| crystal | symmetry | theory | net moment per formula unit [μB] |
|---|---|---|---|
| MgCoF6 | R-3 | r2SCAN+U | 0.00 |